First-principles data

[r²SCAN+rVV10] perovskite O3PrV (remark: 4f moments left out): total magnetic moment = 0.00 μB/formula unit
[DFT-HSE06] Ba2LaNbO6 (C2/m): total spin moment per formula unit = 0.00 μB
[DFT-r2SCAN] IrMgSn (Pnma): magnetic moment per formula unit = 0.00 μB
[DFT-r2SCAN] Cs4P2Zn (R-3m): magnetic moment = 0.00 μB per formula unit
[DFT-r2SCAN] Al2C2HfN2Zr (R-3m): net moment = 0.00 μB per formula unit
[DFT-r2SCAN] Al3CuFe2 (P4/mmm) (remark: doubtful: the run may have ended in a false, metastable or unconverged electronic or spin state): magnetic moment = 0.00 μB/formula unit
[DFT-r2SCAN] Ni2Si2U (I4/mmm): magnetic moment per formula unit = 0.00 μB
[r²SCAN+rVV10] NSSc2 (P63/mmc): total spin moment = 0.00 μB/formula unit
[DFT-r2SCAN] Ho2InRh3 (P-3m1) (remark: 4f moments left out): magnetic moment = 0.00 μB/formula unit
[DFT-r2SCAN] Fe6GaGe (Fm-3m): total spin moment = 14.88 μB per formula unit
[DFT-r2SCAN] NaLi4F5 (I4/mmm): magnetic moment per formula unit = 0.00 μB
[r²SCAN+U] BaO4RbU (I4mm): total spin moment = 0.00 μB per formula unit